First-principles data

Compound; Symmetry; Method; Result
chalcopyrite AgAlS2; I-42d, #122; r²SCAN; "4d-projected electron count per Ag site in the occupied bands 9.9; band center ε_4d − E_VBM of occupied Ag states -2.62 eV; 3p-projected electron count per Al site in the occupied bands 1.6; 3p-projected electron count per S site in the occupied bands 4.9; band center ε_3p − E_VBM of occupied S states -2.93 eV"
Ac4Bi2N2S; C2/m, #12; r²SCAN+rVV10; "5f-projected electron count per Ac site in the occupied bands 0.4; occupied Ac 5f band center relative to the Fermi level -2.69 eV; 2p-projected electron count per N site in the occupied bands 3.8; occupied N 2p band center relative to the Fermi level -2.06 eV; 3p-projected electron count per S site in the occupied bands 4.4; occupied S 3p band center relative to the Fermi level -3.93 eV"
Hf2BSb; P63/mmc; r²SCAN; "5d-projected electron count per Hf site in the occupied bands 3.0; occupied Hf 5d band center relative to the Fermi level -2.58 eV; 2p-projected electron count per B site in the occupied bands 2.7; occupied B 2p band center relative to the Fermi level -2.17 eV; 5s-projected electron count per Sb site in the occupied bands 1.5; occupied Sb 5s band center relative to the Fermi level -9.85 eV"
AgIn5O8; F-43m, #216; r²SCAN; "2p-projected electron count per O site in the occupied bands 4.9; occupied O 2p band center relative to the Fermi level -3.60 eV"
In6SnBr8; R-3; r²SCAN+rVV10; "4p-projected electron count per Br site in the occupied bands 5.3; band center ε_4p − E_VBM of occupied Br states -2.60 eV"
RhPdAgIn; F-43m; r²SCAN; "5s-projected electron count per In site in the occupied bands 1.2; occupied In 5s band center relative to the Fermi level -6.13 eV; 5p-projected electron count per In site in the occupied bands 2.1; occupied In 5p band center relative to the Fermi level -3.48 eV"
AuIn2Yb; Cmcm, #63; r²SCAN; "5s-projected electron count per In site in the occupied bands 1.0; occupied In 5s band center relative to the Fermi level -6.02 eV; 5p-projected electron count per In site in the occupied bands 2.2; occupied In 5p band center relative to the Fermi level -3.09 eV"
NiPd4; R-3m; r²SCAN; "3d-projected electron count per Ni site in the occupied bands 8.6; occupied Ni 3d band center relative to the Fermi level -2.30 eV; 4d-projected electron count per Pd site in the occupied bands 9.3; occupied Pd 4d band center relative to the Fermi level -2.69 eV"
C2H3ClCu2N4S; C2/c, #15; r²SCAN+rVV10; "3d-projected electron count per Cu site in the occupied bands 9.7; band center ε_3d − E_VBM of occupied Cu states -1.03 eV; 2p-projected electron count per C site in the occupied bands 2.6; band center ε_2p − E_VBM of occupied C states -6.19 eV; 2p-projected electron count per N site in the occupied bands 3.1; band center ε_2p − E_VBM of occupied N states -6.06 eV"
InLaS2; R3m, #160; r²SCAN+rVV10; "5d-projected electron count per La site in the occupied bands 1.8; 4f-projected electron count per La site in the occupied bands 0.2; band center ε_4f − E_VBM of occupied La states -1.86 eV; 5s-projected electron count per In site in the occupied bands 1.8; band center ε_5s − E_VBM of occupied In states -3.09 eV; 5p-projected electron count per In site in the occupied bands 0.9"
AuC2Nb4S; P-6m2, #187; r²SCAN; "4d-projected electron count per Nb site in the occupied bands 4.1; occupied Nb 4d band center relative to the Fermi level -3.63 eV; 5d-projected electron count per Au site in the occupied bands 9.6; occupied Au 5d band center relative to the Fermi level -4.60 eV; 2p-projected electron count per C site in the occupied bands 3.2; occupied C 2p band center relative to the Fermi level -4.77 eV"
Ru2Th2Tl; Cmmm, #65; r²SCAN; "6d-projected electron count per Th site in the occupied bands 2.6; occupied Th 6d band center relative to the Fermi level -2.54 eV; 5f-projected electron count per Th site in the occupied bands 0.7; occupied Th 5f band center relative to the Fermi level -1.70 eV; 4d-projected electron count per Ru site in the occupied bands 7.3; occupied Ru 4d band center relative to the Fermi level -2.25 eV"